Calculated properties

crystal	space group	method	length of lattice vector a [Å]	c-axis lattice parameter [Å]	density [g cm⁻³]	mean NN distance [Å]	shortest nearest-neighbor distance [Å]
Ga6ScY2	P6/mmm	GGA-PBEsol	7.315	3.704	6.204	2.632	2.417